With r²SCAN+rVV10 shifted to the HSE06 gap, we obtain for BiPdCl6 [C2/m] a photon energy at which the direct absorption coefficient reaches 10 μm⁻¹ of 1.39 eV and a η<sub>max</sub> of an ideal 0.5 μm thick solar cell (direct transitions only) of 27.2 %.

Calculations on double perovskite Sr<sub>2</sub>GaTaO<sub>6</sub> [Fm-3m, #225] with r²SCAN shifted to the HSE06 gap yield a photon energy at which the direct absorption coefficient reaches 10 μm⁻¹ of 6.23 eV, a direct contribution to the absorption coefficient at 589 nm of 0.00 per μm and a η<sub>max</sub> of an ideal 0.5 μm thick solar cell (direct transitions only) of 0.0 %.